Calculated properties

According to DFT-r2SCAN, Sr$_2$Bi$_2$O$_2$Se$_3$ [#12] has a selenium 4p occupation number per atom of 4.9 and a normalized first moment of the occupied Se 4p projected density of states about the VBM of -2.11 eV. According to r2SCAN+rVV10, CsRbK2I4 [P2/m] has a cesium 5p occupation number per atom of 6.0, a normalized first moment of the occupied Cs 5p projected density of states about the VBM of -6.84 eV, a rubidium 4p occupation number per atom of 6.0, a normalized first moment of the occupied Rb 4p projected density of states about the VBM of -9.52 eV, a potassium 3p occupation number per atom of 6.0 and a normalized first moment of the occupied K 3p projected density of states about the VBM of -12.26 eV. At the DFT-r2SCAN level, YNi$_{12}$B$_6$ [#166] shows an yttrium 4d occupation number per atom of 1.9, a barycentre of the filled part of the Y 4d band referenced to the Fermi energy of -3.17 eV, a nickel 3d occupation number per atom of 8.8, a barycentre of the filled part of the Ni 3d band referenced to the Fermi energy of -2.52 eV, a boron 2p occupation number per atom of 2.7 and a barycentre of the filled part of the B 2p band referenced to the Fermi energy of -4.71 eV. At the DFT-r2SCAN level, Ta$_3$VRu$_2$ [#65] shows a tantalum 5d occupation number per atom of 3.9, a barycentre of the filled part of the Ta 5d band referenced to the Fermi energy of -2.97 eV, a vanadium 3d occupation number per atom of 4.0, a barycentre of the filled part of the V 3d band referenced to the Fermi energy of -1.46 eV, a ruthenium 4d occupation number per atom of 7.3 and a barycentre of the filled part of the Ru 4d band referenced to the Fermi energy of -3.52 eV. At the DFT-r2SCAN level, Ni5SiSb [P4/mmm] shows a nickel 3d occupation number per atom of 8.9, a barycentre of the filled part of the Ni 3d band referenced to the Fermi energy of -2.17 eV, a silicon 3p occupation number per atom of 3.2, a barycentre of the filled part of the Si 3p band referenced to the Fermi energy of -4.50 eV, an antimony 5s occupation number per atom of 1.6 and a barycentre of the filled part of the Sb 5s band referenced to the Fermi energy of -11.16 eV. According to r2SCAN+rVV10, Tl2Hg3Te4 [C2/c] has a thallium 6s occupation number per atom of 1.9, a normalized first moment of the occupied Tl 6s projected density of states about the VBM of -4.94 eV, a thallium 6p occupation number per atom of 1.2, a mercury 5d occupation number per atom of 9.9, a normalized first moment of the occupied Hg 5d projected density of states about the VBM of -6.92 eV and a tellurium 5s occupation number per atom of 1.9. According to DFT-r2SCAN, Fe2Pt9Au [P4/mmm] has an iron 3d occupation number per atom of 6.4, a barycentre of the filled part of the Fe 3d band referenced to the Fermi energy of -4.19 eV, a platinum 5d occupation number per atom of 9.0, a barycentre of the filled part of the Pt 5d band referenced to the Fermi energy of -3.49 eV, a gold 5d occupation number per atom of 9.6 and a barycentre of the filled part of the Au 5d band referenced to the Fermi energy of -4.52 eV. At the DFT-r2SCAN level, BiCuO$_2$ [#71] shows an oxygen 2p occupation number per atom of 5.1 and a normalized first moment of the occupied O 2p projected density of states about the VBM of -3.95 eV. According to DFT-r2SCAN, LaTiTeO$_6$ [#149] has a lanthanum 5d occupation number per atom of 1.0, a barycentre of the filled part of the La 5d band referenced to the Fermi energy of -5.36 eV, a lanthanum 4f occupation number per atom of 0.2, a barycentre of the filled part of the La 4f band referenced to the Fermi energy of -4.27 eV, a titanium 3d occupation number per atom of 1.9 and a barycentre of the filled part of the Ti 3d band referenced to the Fermi energy of -5.14 eV. According to DFT-r2SCAN, Ac$_2$GaSi [#11] has an actinium 6d occupation number per atom of 2.2, a barycentre of the filled part of the Ac 6d band referenced to the Fermi energy of -2.00 eV, an actinium 5f occupation number per atom of 0.3, a barycentre of the filled part of the Ac 5f band referenced to the Fermi energy of -2.39 eV, a gallium 4s occupation number per atom of 1.1 and a barycentre of the filled part of the Ga 4s band referenced to the Fermi energy of -6.20 eV. At the r2SCAN+rVV10 level, C$_{18}$H$_{46}$Cl$_2$N$_2$O$_2$Si$_2$ [#2] shows a nitrogen 2p occupation number per atom of 3.6, a normalized first moment of the occupied N 2p projected density of states about the VBM of -7.08 eV, a hydrogen 1s occupation number per atom of 0.7, a normalized first moment of the occupied H 1s projected density of states about the VBM of -4.98 eV, a silicon 3p occupation number per atom of 1.5 and a normalized first moment of the occupied Si 3p projected density of states about the VBM of -3.48 eV. According to DFT-r2SCAN, Hf$_3$FeGa$_3$Ge$_2$ [#189] has a hafnium 5d occupation number per atom of 3.1, a barycentre of the filled part of the Hf 5d band referenced to the Fermi energy of -2.98 eV, an iron 3d occupation number per atom of 7.0, a barycentre of the filled part of the Fe 3d band referenced to the Fermi energy of -1.90 eV, a gallium 4s occupation number per atom of 1.0 and a barycentre of the filled part of the Ga 4s band referenced to the Fermi energy of -7.65 eV. According to DFT-r2SCAN, Ca$_3$Pt$_2$Sn$_7$ [#65] has a platinum 5d occupation number per atom of 9.1, a barycentre of the filled part of the Pt 5d band referenced to the Fermi energy of -3.78 eV, a tin 5s occupation number per atom of 1.6, a barycentre of the filled part of the Sn 5s band referenced to the Fermi energy of -7.37 eV, a tin 5p occupation number per atom of 2.9 and a barycentre of the filled part of the Sn 5p band referenced to the Fermi energy of -3.04 eV. According to DFT-r2SCAN, Sc$_3$RuB$_7$ [#63] has a scandium 3d occupation number per atom of 1.8, a barycentre of the filled part of the Sc 3d band referenced to the Fermi energy of -2.94 eV, a ruthenium 4d occupation number per atom of 7.0, a barycentre of the filled part of the Ru 4d band referenced to the Fermi energy of -3.91 eV, a boron 2p occupation number per atom of 2.6 and a barycentre of the filled part of the B 2p band referenced to the Fermi energy of -4.48 eV. According to DFT-r2SCAN, AgGa$_8$Al$_5$ [#82] has a silver 4d occupation number per atom of 9.8, a barycentre of the filled part of the Ag 4d band referenced to the Fermi energy of -5.23 eV, a gallium 4s occupation number per atom of 1.1, a barycentre of the filled part of the Ga 4s band referenced to the Fermi energy of -6.17 eV, a gallium 4p occupation number per atom of 2.1 and a barycentre of the filled part of the Ga 4p band referenced to the Fermi energy of -4.12 eV. According to r2SCAN+rVV10, thallium tetrachlorozincate [#11] has a thallium 6s occupation number per atom of 2.0, a normalized first moment of the occupied Tl 6s projected density of states about the VBM of -2.89 eV, a thallium 6p occupation number per atom of 0.7, a zinc 3d occupation number per atom of 10, a normalized first moment of the occupied Zn 3d projected density of states about the VBM of -5.36 eV and a chlorine 3p occupation number per atom of 5.5. At the r2SCAN+U level, Sr2CoSbO6 [I4/mmm] shows a cobalt 3d occupation number per atom of 6.7, a normalized first moment of the occupied Co 3d projected density of states about the VBM of -4.90 eV, an antimony 5s occupation number per atom of 0.6, a normalized first moment of the occupied Sb 5s projected density of states about the VBM of -8.23 eV, an antimony 5p occupation number per atom of 1.0 and a normalized first moment of the occupied Sb 5p projected density of states about the VBM of -4.75 eV. According to r2SCAN+rVV10, CsSnI$_2$Br perovskite [#123] has a cesium 5p occupation number per atom of 6.0, a normalized first moment of the occupied Cs 5p projected density of states about the VBM of -9.68 eV, a tin 5s occupation number per atom of 1.9, a normalized first moment of the occupied Sn 5s projected density of states about the VBM of -6.76 eV, a tin 5p occupation number per atom of 1.7 and an iodine 5p occupation number per atom of 5.4. According to DFT-r2SCAN, YMn2Ga5 [I4/mmm] has an yttrium 4d occupation number per atom of 2.5, a barycentre of the filled part of the Y 4d band referenced to the Fermi energy of -2.60 eV, a manganese 3d occupation number per atom of 5.7, a barycentre of the filled part of the Mn 3d band referenced to the Fermi energy of -2.70 eV, a gallium 4s occupation number per atom of 1.1 and a barycentre of the filled part of the Ga 4s band referenced to the Fermi energy of -6.43 eV. At the r2SCAN+U level, Na2LiMnCl6 [P1] shows a manganese 3d occupation number per atom of 5.0, a normalized first moment of the occupied Mn 3d projected density of states about the VBM of -3.77 eV, a chlorine 3p occupation number per atom of 5.6 and a normalized first moment of the occupied Cl 3p projected density of states about the VBM of -1.84 eV. At the DFT-r2SCAN level, Sc$_3$Ni$_2$Zn$_4$ [#12] shows a scandium 3d occupation number per atom of 2.1, a barycentre of the filled part of the Sc 3d band referenced to the Fermi energy of -1.81 eV, a nickel 3d occupation number per atom of 8.9, a barycentre of the filled part of the Ni 3d band referenced to the Fermi energy of -1.84 eV, a zinc 3d occupation number per atom of 9.9 and a barycentre of the filled part of the Zn 3d band referenced to the Fermi energy of -7.32 eV. According to DFT-r2SCAN, Ba3Ir2Ga3 [Cmcm] has a barium 5p occupation number per atom of 5.9, a barycentre of the filled part of the Ba 5p band referenced to the Fermi energy of -13.92 eV, an iridium 5d occupation number per atom of 8.3, a barycentre of the filled part of the Ir 5d band referenced to the Fermi energy of -2.34 eV, a gallium 4s occupation number per atom of 1.5 and a barycentre of the filled part of the Ga 4s band referenced to the Fermi energy of -6.29 eV. At the r2SCAN+rVV10 level, CsRbNaP [#164] shows a cesium 5p occupation number per atom of 5.9, a normalized first moment of the occupied Cs 5p projected density of states about the VBM of -9.61 eV, a rubidium 4p occupation number per atom of 6.0, a normalized first moment of the occupied Rb 4p projected density of states about the VBM of -12.00 eV, a phosphorus 3p occupation number per atom of 4.8 and a normalized first moment of the occupied P 3p projected density of states about the VBM of -0.34 eV. At the r2SCAN+U level, titanium(IV) sulfite [#14] shows a titanium 3d occupation number per atom of 1.9, a normalized first moment of the occupied Ti 3d projected density of states about the VBM of -4.40 eV, a sulfur 3p occupation number per atom of 2.0, a normalized first moment of the occupied S 3p projected density of states about the VBM of -5.36 eV, an oxygen 2p occupation number per atom of 4.8 and a normalized first moment of the occupied O 2p projected density of states about the VBM of -3.79 eV. At the DFT-r2SCAN level, MgAu$_2$ZnGa [#156] shows a gold 5d occupation number per atom of 9.7, a barycentre of the filled part of the Au 5d band referenced to the Fermi energy of -5.34 eV, a zinc 3d occupation number per atom of 10, a barycentre of the filled part of the Zn 3d band referenced to the Fermi energy of -7.50 eV, a gallium 4s occupation number per atom of 1.5 and a barycentre of the filled part of the Ga 4s band referenced to the Fermi energy of -6.52 eV. According to DFT-r2SCAN, Sn$_5$Bi [#191] has a tin 5s occupation number per atom of 1.6, a barycentre of the filled part of the Sn 5s band referenced to the Fermi energy of -6.85 eV, a tin 5p occupation number per atom of 2.4, a barycentre of the filled part of the Sn 5p band referenced to the Fermi energy of -3.10 eV, a bismuth 6s occupation number per atom of 1.8 and a barycentre of the filled part of the Bi 6s band referenced to the Fermi energy of -10.98 eV. At the DFT-r2SCAN level, La$_5$YAl$_6$ [#71] shows an aluminum 3p occupation number per atom of 1.9 and a barycentre of the filled part of the Al 3p band referenced to the Fermi energy of -1.63 eV. At the DFT-r2SCAN level, MgZn(SO4)2 [P21/c] shows a zinc 3d occupation number per atom of 10, a normalized first moment of the occupied Zn 3d projected density of states about the VBM of -4.08 eV, a sulfur 3p occupation number per atom of 1.2, a normalized first moment of the occupied S 3p projected density of states about the VBM of -6.25 eV, an oxygen 2p occupation number per atom of 5.0 and a normalized first moment of the occupied O 2p projected density of states about the VBM of -3.01 eV. At the DFT-r2SCAN level, Ca$_2$Au$_7$Al$_{12}$ [#147] shows a gold 5d occupation number per atom of 9.6, a barycentre of the filled part of the Au 5d band referenced to the Fermi energy of -6.00 eV, an aluminum 3p occupation number per atom of 2.3 and a barycentre of the filled part of the Al 3p band referenced to the Fermi energy of -3.87 eV. At the r2SCAN+rVV10 level, Cs3Ge2I4Br3 [Immm] shows a cesium 5p occupation number per atom of 6.0, a normalized first moment of the occupied Cs 5p projected density of states about the VBM of -8.42 eV, a germanium 4s occupation number per atom of 1.9, a normalized first moment of the occupied Ge 4s projected density of states about the VBM of -7.21 eV, a germanium 4p occupation number per atom of 1.8 and an iodine 5p occupation number per atom of 5.4. At the DFT-r2SCAN level, BaRh$_2$In$_9$ [#191] shows an indium 5p occupation number per atom of 2.1 and a barycentre of the filled part of the In 5p band referenced to the Fermi energy of -3.43 eV. At the r2SCAN+rVV10 level, Fr$_2$ZrI$_6$ [#225] shows a zirconium 4d occupation number per atom of 2.6, an iodine 5p occupation number per atom of 5.4 and a normalized first moment of the occupied I 5p projected density of states about the VBM of -1.42 eV.